Crystal, Space group, Theory, Density of states at the Fermi energy [per eV per atom]
Sc6PdIn3, P21/m, r2SCAN meta-GGA, 0.74
Y2Sc4Al3N3, C2/c, r2SCAN meta-GGA, 0.21
CoZn5, Cmmm, r2SCAN meta-GGA, 0.28
YZr2Ir3, P4/mmm, r2SCAN meta-GGA, 0.75